| compound | symmetry | case | functional | remark | result |
|---|---|---|---|---|---|
| Ce$_2$Ni$_3$BeSi$_4$ | P$\bar{4}$m2 | - | r²SCAN | - | unscreened plasma energy of free electrons 2.86 eV; least unscreened plasma energy over polarisations 1.68 eV; lowest plasmon 16.51 eV; sunlight absorbed by an opaque piece 46 %; daylight through a 10 nm film 30 %; width of hyperbolic range 0.00 eV |
| SrCaSn | Pnma | at 300 K | r²SCAN | - | frequency below which heat is carried in 100 nm grains (50%) 49 cm-1; frequency below which heat is carried in 100 nm grains (90%) 86 cm-1 |
| Zn(H$_2$PO$_2$)$_2$·H$_2$O | P2$_1$/c | - | r²SCAN | - | elastic constant (C11) 65.6 GPa; elastic constant (C12) 30.9 GPa; elastic constant (C13) 24.5 GPa; elastic constant (C22) 36.5 GPa; elastic constant (C23) 31.6 GPa; elastic constant (C33) 51.4 GPa |
| CoNiCu | P4/nmm | (100) surface, 6.2 Å film | rev-vdW-DF2 | - | work function 4.75 eV |
| CsSbS$_6$ | P2$_1$/c | - | r²SCAN+rVV10 and r²SCAN | - | strongest infrared line 273 cm-1; strongest infrared line's intensity 216 km/mol; total infrared intensity 1253 km/mol; highest polar longitudinal frequency 487 cm-1 |
| CaCuScTe$_3$ | Cmcm | - | r²SCAN+rVV10 | - | hydrostatic bulk modulus 48.2 GPa |
| BaAu2GeS4 | I222 | at 300 K | r²SCAN+rVV10 | - | lattice thermal conductivity within one 100 nm grain (a) 1.9 W/(m K); lattice thermal conductivity within one 100 nm grain (b) 0.51 W/(m K); lattice thermal conductivity within one 100 nm grain (c) 0.90 W/(m K) |
| HfNi$_{11}$P | C2/m | neutral V$_{Ni}$ (next to 8 Ni and 2 P), 26-atom supercell, elemental reference states | HSE | doubtful: it includes the strain energy of another functional's geometry | defect formation energy 0.39 eV |
| GaAl2Sb3 | Cc | O on Sb's site, site 4a at 0.12 0.25 0.88, in the growth that favours it most | r²SCAN+rVV10 with HSE06 band edges | further charges may be stable | formation energy with Fermi level at valence band top (charge +1) 2.73 eV; formation energy with Fermi level at valence band top (charge 0) 3.33 eV; formation energy with Fermi level at valence band top (charge -1) 3.75 eV; formation energy with Fermi level at valence band top (charge -2) 5.16 eV; formation energy with Fermi level at valence band top (charge -3) 6.34 eV |
| Sr2Ga7Sn | P-4m2 | - | r²SCAN | - | wavelength (dip in reflectance) 540 nm; reflectance (dip in reflectance) 58 % |
| H2TeNF5 | P2_1 | - | LDA | - | energy of formation -1.50 eV/atom |
| SrLaAuSe2S | Cmcm | - | r²SCAN+rVV10 | - | energy above hull 78 meV/atom; cohesive energy 4.86 eV/atom; density 6.62 g/cm³; formation energy with spin-orbit coupling -1.781 eV/atom |
| KScSeS | R3m | at a temperature of 600 K | r²SCAN | - | lattice thermal conductivity 2.2 W/(m K); isotopically pure lattice thermal conductivity 2.2 W/(m K); lattice thermal conductivity in 100 nm grains 1.9 W/(m K); lattice thermal diffusivity 1.3 mm²/s; isochoric heat capacity 1.66 MJ/(m³ K); heat capacity weighted anharmonic linewidth percent of frequency 3.7 |
| Cs$_2$LiCaCl$_5$ | Cmc2$_1$ | - | r²SCAN+rVV10 | - | field gradient Vzz (Li) 0.121 ×10²¹ V/m²; field gradient's asymmetry (Li) 0.54; quadrupole coupling size (Li) 0.117 MHz; highest NQR line (Li) 0.061 MHz; field gradient Vzz (Ca) 1.93 ×10²¹ V/m²; field gradient's asymmetry (Ca) 0.84 |
| Li$_{14}$Ir$_5$B$_{10}$C$_{10}$ | R$\bar{3}$m | - | r²SCAN+D4 | - | volume 9.1 Å³/atom |
| Rb2USe2Br2 | I4/mmm | - | r²SCAN+rVV10 | - | electron mass (in the ab plane) 2.5 m_e |
| Rb$_2$AcUS$_4$ | P2/m | - | r²SCAN+rVV10 shifted to the HSE06 gap | - | refractive index at long wavelengths 2.37; electronic permittivity 5.63; refractive index at 589 nm 1.97; birefringence at long wavelengths 0.469; birefringence at 589 nm 0.208; onset of direct absorption at 1 per μm 1.00 eV |
| ZnBeGeSiN$_4$ | Pmc2$_1$ | - | a search for surface states (r²SCAN) | - | calculated part of the gap that surface states fill 0.17 eV; calculated reach of filled surface states into the gap 0.16 eV; calculated reach of empty surface states into the gap 0.01 eV |
| Hf2MnPt | P4/mmm | - | r²SCAN | - | calculated band gap 0.00 eV |
| Rb$_2$K$_2$RhO$_4$ | C2/m | - | r²SCAN shifted to the HSE06 gap | - | calculated onset above band gap 0.03 eV; onset of direct absorption at 10 per μm 3.36 eV; direct absorption at 589 nm 0.00 per μm; efficiency of an ideal solar cell 0.5 μm thick by direct absorption 7.7 % |
| CaYAl$_3$O$_7$ | Cmm2 | - | r²SCAN | - | energy above hull 34 meV/atom; cohesive energy 6.50 eV/atom; density 3.59 g/cm³ |
| Li3MnO4 | Pmn21 | - | r²SCAN+U shifted to the HSE06 gap | - | onset of direct absorption at 1 per μm 3.57 eV; calculated onset above band gap 0.05 eV; onset of direct absorption at 10 per μm 3.89 eV; direct absorption at 589 nm 0.00 per μm; efficiency of an ideal solar cell 0.5 μm thick by direct absorption 1.0 % |
| AgCuCrF$_6$ | C2/c | at a temperature of 300 K | r²SCAN+U | - | median speed (heat carriers along the worst direction) 0.99 km/s; median lifetime (heat carriers along the worst direction) 3.3 ps |
| Cu$_2$Ga$_2$TeSe$_3$ | C2 | - | r²SCAN | - | shear modulus 30.9 GPa; Young's modulus 80.1 GPa; Poisson ratio 0.29; density 5.66 g/cm³; hydrostatic bulk modulus 65.0 GPa; universal anisotropy index 0.76 |